Computed values

AlV2O4 in #109
functional: HSE06 hybrid DFT
conventional cell volume (28 atoms): 279.4 Å³

In3AlN4 in #160
functional: GFN1-xTB (tight binding)
conventional cell volume (hexagonal axes, 24 atoms): 386.3 Å³
volume per atom: 16.09 Å³

Li2ZnCl4 in Fd-3m
functional: DFT (PBEsol)
conventional cell volume: 1075 Å³
number of formula units Z: 8
volume per atom: 19.20 Å³

Fe2SeS3 in Pm
functional: r2SCAN meta-GGA
conventional cell volume: 85.38 Å³
number of formula units Z: 1
volume per atom: 14.23 Å³

NaCl-type UAs
functional: r2SCAN-L
conventional cell volume: 210.1 Å³
number of atoms in the cell: 8

LaSeO in Cmce
functional: HSE06 hybrid DFT
conventional cell volume (Z = 8): 500.1 Å³

Ba4PbZr5O15 in Cmmm
functional: r2SCAN meta-GGA
conventional cell volume: 738.8 Å³
number of formula units Z: 2
volume per atom: 14.78 Å³

Sn3Ge3Se4Te2 in #8
functional: r2SCAN meta-GGA
conventional cell volume (Z = 2): 664.5 Å³

LiInGeF6 in #149
functional: HSE06 hybrid DFT
conventional cell volume (Z = 1): 141.1 Å³
volume per atom: 15.68 Å³

Mn2AuGe in #123
functional: AM05
conventional cell volume (Z = 1): 55.16 Å³

Pb3SeTe2 in P3m1
functional: DFT (PBEsol)
conventional cell volume (6 atoms): 244.4 Å³
volume per atom: 40.73 Å³

LiSc2Ag in P4/nmm
functional: DFT (PBE)
conventional cell volume: 164.2 Å³
number of atoms in the cell: 8